First-principles data

* Pb2AsTaO6 (space group Amm2): MACE-MPA-0 (machine-learned potential) unit cell volume (Z = 2) 311.2 Å³
* SrZnGa (space group P63/mmc): HSEsol (remark: doubtful: it relaxed to a cell whose proportions differ from the given one's by over 8%) volume of the unit cell (6 atoms) 144.2 Å³
* lead zirconate titanate 50/50 (space group P4/mcc): SevenNet-0+D3(BJ) (machine-learned potential) unit cell volume (20 atoms) 266.5 Å³
* SrCaTi2O6 (space group Fm-3m): rigid-ion Morse (force field) cell volume V 469.7 Å³, number of formula units Z 4